Simulation summary

gold aluminum telluride AuAlTe2 (space group Ibam), temperature: 600, bands: hse06, carriers: electrons, doping: 19
functional: AMSET without the carriers' screening of phonons (r²SCAN's bands fitted to HSE06's, with spin-orbit coupling)
n-type carrier mobility at 600 K computed with AMSET: 238 cm2/V·s
electron mobility μe at 600 K along the second-highest-mobility axis (AMSET): 255 cm2/V·s
POP share of the total electron scattering rate at 600 K (pure crystal): 98 %
Fröhlich scattering rate for electrons in the pristine material at 600 K: 28.0 per ps
μn from AMSET at 600 K and 10¹⁹ electrons/cm³: 140 cm2/V·s
AMSET n-type conductivity at 600 K for n = 10¹⁹ cm⁻³: 224 S/cm